Simulation summary

1. MgScCl₄ (P-3m1): r²SCAN+rVV10 (remark: the magnetic order is undecided) net moment 0.00 μB per formula unit
2. KZnInBrCl₃ (Pnma): r2SCAN meta-GGA magnetic moment 0.00 μB/formula unit
3. HfMnAu₄ (P4/mmm): HSE06 hybrid DFT total magnetic moment 4.40 μB/formula unit
4. Zn3Al2SiO8 (C2/m): r2SCAN meta-GGA magnetic moment 0.00 μB per formula unit
5. Sr₂V₃Ag₂O₁₀ (Fmm2): PBE+U (remark: another spin order may be lower) total spin moment per formula unit 0.99 μB
6. Co₃Ga (P6₃/mmc): r2SCAN meta-GGA total spin moment 4.98 μB/formula unit
7. infinite-layer GdNiO₂: HSE06 hybrid DFT (remark: another spin order may be lower) magnetic moment 7.97 μB per formula unit
8. CaCo₂ (P6₃/mmc): GGA-PBE total magnetic moment per formula unit 2.56 μB
9. Cs₃KHf₂O₆ (P6₃/mcm): r2SCAN meta-GGA net moment 0.00 μB per formula unit
10. Ba₂YFe₃O₈ (P4/mmm): GGA-PBEsol (remark: other calculations of this phase find no net moment) net moment per formula unit 10.93 μB
11. CsTaF₆ (caesium hexafluorotantalate) (Fm-3m): HSE06 hybrid DFT net moment per formula unit 0.00 μB
12. Na₂AgPuBr₈ (P2/m): r²SCAN+rVV10 total spin moment per formula unit 0.00 μB